r2SCAN+rVV10 with HSE06 band edges predicts that a WS2/WSi2N4 heterobilayer (remark: this method failed a lab check: barrier for holes) has a hole barrier from WSi2N4 into WS2 of 0.163 eV. r2SCAN+rVV10 with HSE06 band edges predicts that a WTe2/MoTe2 heterobilayer (remark: this method failed a lab check: barrier for holes) has a hole barrier from MoTe2 into WTe2 of -0.318 eV. r2SCAN+rVV10 with HSE06 band edges predicts that an In2Se3-tet/PtSSe heterobilayer (remark: this method failed a lab check: barrier for holes) has a hole barrier from PtSSe into In2Se3-tet of -0.500 eV. r2SCAN+rVV10 with HSE06 band edges predicts that MoSe2 on In2Se3-down (remark: this method failed a lab check: barrier for holes) has a hole barrier from In2Se3-down into MoSe2 of 0.124 eV.